| compound | space group | functional | result |
|---|---|---|---|
| orthorhombic tridymite (SiO2) | C222_1 | CHGNet 0.3.0 (machine-learned potential) | conventional cell volume 385.2 Å³; number of atoms in the cell 24 |
| WTa3 | Cmcm | DFT (r2SCAN) | unit cell volume 278.6 Å³; number of formula units Z 4 |
| CdGeN2 | I-42d | DFT (PBEsol) | unit cell volume (Z = 4) 208.6 Å³; volume per atom 13.04 Å³ |
| Hf2Pd3Zn2 | C2/m | DFT (r2SCAN) | cell volume V 234.6 Å³; number of formula units Z 2 |
| SnSr2S3 | P2_1/m | HSE06+D3 | unit cell volume (Z = 2) 304.6 Å³ |
| LiScSi2O6 | C2/c | DFT (r2SCAN) | cell volume 441.7 Å³; number of formula units Z 4 |
| C14 TiCr2 | P63/mmc | rVV10 | conventional cell volume (Z = 4) 163.2 Å³ |
| TaHfCSi | P4/mmm | DFT (PBE) | unit cell volume (4 atoms) 59.98 Å³; volume per atom 15.00 Å³ |
| Ge2Si | Imma | PET-OMAD-S (machine-learned potential) | cell volume V (12 atoms) 260.9 Å³ |
| BaAg2GeTe4 | I222 | hybrid DFT (HSE06) | unit cell volume (Z = 2) 532.5 Å³; volume per atom 33.28 Å³ |
| AuRb2K3O2Te | P-4m2 | DFT (PBEsol) | volume of the conventional unit cell (Z = 1) 277.2 Å³ |
| Sb3AlB2P6 | P31m | PET-MAD-S 1.6 (machine-learned potential) | unit cell volume (12 atoms) 243.9 Å³; volume per atom 20.32 Å³ |